Simulation summary

We ran r²SCAN+rVV10 on K3Bi2InS6 (R3m) and found that its conventional cell volume (hexagonal axes, 36 atoms) is 974.9 Å³.
When platinum(II) sulfide (#131) is calculated with DFT (r2SCAN), the cell volume V (Z = 2) is 74.67 Å³.